DFT results

Task: estimate the r2SCAN+rVV10 shifted to the HSE06 gap result for CsHBrCl (Ima2).
Answer: long-wavelength index of refraction 1.66, high-frequency relative permittivity 2.75, real refractive index (589 nm) 1.68, birefringence in the long-wavelength limit 0.095, birefringence at 589 nm 0.103 and Abbe number (νd) 40

Task: estimate the r2SCAN+U shifted to the HSE06 gap result for U2LaO7 (P21/m, no. 11).
Answer: long-wavelength index of refraction 2.42, high-frequency relative permittivity 5.84, real refractive index (589 nm) 2.63, birefringence in the long-wavelength limit 0.116, birefringence at 589 nm 0.259 and threshold energy for direct absorption of 1 per micrometer 2.33 eV